DFT-r2SCAN gives FeB-type YPt a magnetic moment of 0.00 μB per formula unit.
DFT-r2SCAN predicts that Tm2S3 [R-3c] (remark: 4f moments left out) has a magnetic moment of 0.00 μB per formula unit.